When Cu2CdMnS4 (I-42m) is calculated with HSE06, the calculated gap of one spin is 3.40 eV.
When In2Al5As4P3 (R3m) is calculated with LDA, the formation energy is -0.4 eV per atom.
When N_{O} in Li8TaNb7O24 (R3) (Wyckoff position 9b at (0.15, 0.67, 0.72), most favourable chemical potential limit for the defect) is calculated with r²SCAN with HSE06 band edges, the formation energy with Fermi level in mid gap is 2.32 eV.
We ran r2SCAN on MoPt2Cd (P4/mmm) and found that its density of states within about 0.4 eV of the Fermi level is 0.531 states/eV per atom.
We ran r²SCAN+rVV10 on LaTe2O5Br (I4/mmm) and found that its nearest neighbours (Te–O) is 1.93 Å, its nearest neighbours (La–O) is 2.62 Å and its nearest neighbours (Te–Br) is 3.34 Å.
When the (001) surface of Tl2WO4 (C2) is calculated with r²SCAN+rVV10, the surface energy is 0.2 J/m².
We ran rVV10 on GeSe2 (R-3m) (at the lattice parameters of PtSe2) and found that its density of states within about 0.2 eV of the Fermi level is 0.526 states/eV per atom and its mean Fermi velocity is 4.635 10⁵ m/s.
When Na3IO4 (Pmn2_1) is calculated with r2SCAN, the mean Bader charge (Na) is 0.87 e, the mean Bader charge (I) is 2.55 e and the mean Bader charge (O) is -1.29 e.
When C10H14Cl2F5N3Ti (C2/c) is calculated with r²SCAN+rVV10, the mean electron effective mass is 8.40 electron masses.
When Ac2FeInO6 (C2/m) is calculated with r²SCAN+U, the electron density of states mass is 17 m_e, the effective density of conduction states at 300 K is 1.7e+21 per cm³, the distance to the next conduction band of its spin is 0.00 eV, the hole mass is 1.0 m_e, the hole density of states mass is 2.2 m_e and the effective density of valence states at 300 K is 8.2e+19 per cm³.
When Fe4Ni15Ir (P4/mmm) is calculated with r²SCAN + spin-orbit coupling, the magnetic anisotropy constant is -2.23 MJ/m³, the magnetic anisotropy energy is -0.16 meV per magnetic atom and the spin magnetisation is 1.29 T.
When Ba2Pd7 (R-3m) is calculated with r2SCAN, the states at the Fermi level per eV per atom of its element (Ba 5d) is 0.16 and the states at the Fermi level per eV per atom of its element (Pd 4d) is 0.80.